Computed values

triiron aluminide (Fe₃Al) in No. 139 by DFT (r2SCAN) → interband ε2 (0.5 eV) 53, interband ε2 (0.75 eV) 25, interband ε2 (1 eV) 20, interband ε2 (1.25 eV) 22, interband ε2 (1.5 eV) 19, interband ε2 (2 eV) 17
Sc2RhSn in P4/mmm by DFT (r2SCAN) → interband ε2 (0.5 eV) 19, interband ε2 (0.75 eV) 24, interband ε2 (1 eV) 26, interband ε2 (1.25 eV) 31, interband ε2 (1.5 eV) 34, interband ε2 (2 eV) 21
AlScCa₂O in No. 123 by DFT (r2SCAN) → interband ε2 (0.5 eV) 23, interband ε2 (0.75 eV) 20, interband ε2 (1 eV) 17, interband ε2 (1.25 eV) 18, interband ε2 (1.5 eV) 19, interband ε2 (2 eV) 19
Sc4Co2NiIr in R-3m by DFT (r2SCAN) → interband ε2 (0.5 eV) 18, interband ε2 (0.75 eV) 15, interband ε2 (1 eV) 21, interband ε2 (1.25 eV) 21, interband ε2 (1.5 eV) 19, interband ε2 (2 eV) 15
YPt6B2 in P6/mmm by DFT (r2SCAN) → interband ε2 (3 eV) 11, interband ε2 (5 eV) 8.1
GaAu₂La in No. 194 by DFT (r2SCAN) → interband ε2 (0.5 eV) 100, interband ε2 (0.75 eV) 42, interband ε2 (1 eV) 21, interband ε2 (1.25 eV) 13, interband ε2 (1.5 eV) 9.9, interband ε2 (2 eV) 11
ZnAg₂Y in No. 63 by DFT (r2SCAN) → interband ε2 (3 eV) 4.0, interband ε2 (5 eV) 6.3
HfGe in No. 194 by DFT (r2SCAN) → interband ε2 (3 eV) 13, interband ε2 (5 eV) 14
Rh2Si in Fm-3m by DFT (r2SCAN) → interband ε2 (3 eV) 5.4, interband ε2 (5 eV) 9.0
LiLaZn2Ge2 in P-3m1 by DFT (r2SCAN) → interband ε2 (3 eV) 18, interband ε2 (5 eV) 9.8
BaAsN in No. 12 by r²SCAN+rVV10 → interband ε2 (3 eV) 5.1, interband ε2 (5 eV) 6.9
YSn5 in Pmmn by DFT (r2SCAN) → interband ε2 (3 eV) 15, interband ε2 (5 eV) 4.4
BaOsO3 in Pm-3m by DFT (r2SCAN) → interband ε2 (0.5 eV) 1.3, interband ε2 (0.75 eV) 33, interband ε2 (1 eV) 18, interband ε2 (1.25 eV) 3.7, interband ε2 (1.5 eV) 3.2, interband ε2 (2 eV) 0.66
Ru₃NdB₂ in No. 191 by DFT (r2SCAN) → interband ε2 (3 eV) 16, interband ε2 (5 eV) 6.7
Ti3GeN in Cmcm by DFT (r2SCAN) → interband ε2 (0.5 eV) 55, interband ε2 (0.75 eV) 36, interband ε2 (1 eV) 31, interband ε2 (1.25 eV) 27, interband ε2 (1.5 eV) 24, interband ε2 (2 eV) 17
In₄RhMg in No. 51 by DFT (r2SCAN) → interband ε2 (3 eV) 16, interband ε2 (5 eV) 5.3